Computed values

Formula	Space group	Theory	Bulk modulus [GPa]
MnCoGa	P4/mmm	r2SCAN	123